{"formula": "MgAl2SnN4", "sg": "#82", "xc": "r2SCANh", "unit cell volume [Å³]": 190.6, "number of atoms in the cell": 16}
{"formula": "Na3Sr4Al5", "sg": "#194", "xc": "r2SCAN+rVV10", "unit cell volume (Z = 2) [Å³]": 683.3}
{"formula": "IrRhGa4", "sg": "#123", "xc": "DFT-PBEsol", "unit cell volume [Å³]": 99.97, "number of atoms in the cell": 6}
{"formula": "CsKAuBi", "sg": "#40", "xc": "DFT-r2SCAN", "unit cell volume (Z = 4) [Å³]": 649.8, "volume per atom [Å³]": 40.61}
{"formula": "Cu2MoSe4", "sg": "#121", "xc": "rev-vdW-DF2", "unit cell volume (14 atoms) [Å³]": 326.3}
{"formula": "Mg5CuO6", "sg": "#65", "xc": "DFT-PBEsol", "unit cell volume [Å³]": 223.0, "number of formula units Z": 2, "volume per atom [Å³]": 9.293}
{"formula": "ScB2N3", "sg": "#12", "xc": "PET-OMat-S (machine-learned potential)", "unit cell volume (Z = 4) [Å³]": 218.8}
{"formula": "magnesium metasilicate (MgSiO3)", "sg": "#12", "xc": "rigid-ion Morse (force field)", "unit cell volume [Å³]": 190.0, "number of formula units Z": 4, "volume per atom [Å³]": 9.499}
{"formula": "alpha-titanium aluminum carbide 312", "xc": "vdW-DF2", "unit cell volume [Å³]": 159.8, "number of formula units Z": 2, "volume per atom [Å³]": 13.32}
{"formula": "SrSnGeSe3S", "sg": "P21/m", "xc": "r2SCAN+rVV10", "unit cell volume (14 atoms) [Å³]": 385.1}
{"formula": "ordered Hf0.5Zr0.5Nb", "sg": "#35", "xc": "PET-OMat-S (machine-learned potential)", "unit cell volume (8 atoms) [Å³]": 163.8, "volume per atom [Å³]": 20.48}
{"formula": "Hf2Pt2Au", "sg": "#127", "xc": "DFT-r2SCAN", "unit cell volume [Å³]": 185.0, "number of atoms in the cell": 10}
{"formula": "AgSeO3", "sg": "#11", "xc": "DFT-r2SCAN", "unit cell volume [Å³]": 249.0, "number of atoms in the cell": 20}
{"formula": "LiUTaO6", "sg": "#149", "xc": "DFT-r2SCAN", "unit cell volume (Z = 1) [Å³]": 121.0, "volume per atom [Å³]": 13.45}
{"formula": "Co2SeS", "sg": "P-3m1", "xc": "r2SCAN+rVV10", "unit cell volume [Å³]": 211.7, "number of formula units Z": 4}
{"formula": "TiPd3", "sg": "Pmmn", "xc": "DFT-r2SCAN", "unit cell volume [Å³]": 119.1, "number of atoms in the cell": 8}
{"formula": "MgCoCuZn2As3", "sg": "#166", "xc": "r2SCAN+rVV10", "unit cell volume (hexagonal axes, Z = 6) [Å³]": 811.2}
{"formula": "WRe3", "sg": "#51", "xc": "DFT-PBEsol", "unit cell volume (8 atoms) [Å³]": 119.8}
{"formula": "VNi4Ir", "sg": "#63", "xc": "DFT-r2SCAN", "unit cell volume (24 atoms) [Å³]": 274.8}
{"formula": "MnPt4", "sg": "#87", "xc": "DFT-r2SCAN", "unit cell volume [Å³]": 151.2, "number of formula units Z": 2}
{"formula": "Sc2ZnAl3", "sg": "R-3m", "xc": "DFT (LDA)", "unit cell volume (hexagonal axes) [Å³]": 302.8, "number of formula units Z": 3}
{"formula": "La2PtSi3", "sg": "C2", "xc": "DFT-r2SCAN", "unit cell volume [Å³]": 262.2, "number of formula units Z": 2}
{"formula": "Hg2Zn5S4Se3", "sg": "R3m", "xc": "DFT-PBEsol", "unit cell volume (hexagonal axes, 42 atoms) [Å³]": 931.9}
{"formula": "NiTeS", "sg": "#31", "xc": "DFT-r2SCAN", "unit cell volume [Å³]": 116.8, "number of formula units Z": 2}
{"formula": "KGaSnSe4", "sg": "#23", "xc": "DFT-r2SCAN", "unit cell volume (Z = 2) [Å³]": 445.5}
{"formula": "TaNbO5", "sg": "#8", "xc": "PET-MAD-S 1.6 (machine-learned potential)", "unit cell volume [Å³]": 242.4, "number of formula units Z": 2}
{"formula": "NiOF3", "sg": "#12", "xc": "r2SCAN+rVV10", "unit cell volume (20 atoms) [Å³]": 242.4}
{"formula": "hcp copper", "sg": "#194", "xc": "GFN1-xTB (tight binding)", "unit cell volume [Å³]": 28.00, "number of atoms in the cell": 2, "volume per atom [Å³]": 14.00}
{"formula": "GaAl(BO3)2", "sg": "#148", "xc": "DFT-PBE", "unit cell volume (hexagonal axes) [Å³]": 255.9, "number of atoms in the cell": 30, "volume per atom [Å³]": 8.530}
{"formula": "Ta3NbPt", "sg": "#8", "xc": "DFT-PBEsol", "unit cell volume (Z = 2) [Å³]": 170.4}
{"formula": "PZT 50/50 (Pb2ZrTiO6)", "sg": "#99", "xc": "DFT-r2SCAN", "unit cell volume [Å³]": 137.9, "number of atoms in the cell": 10, "volume per atom [Å³]": 13.79}
{"formula": "monoclinic magnesium tungstate", "xc": "r2SCANh", "unit cell volume [Å³]": 130.1, "number of formula units Z": 2}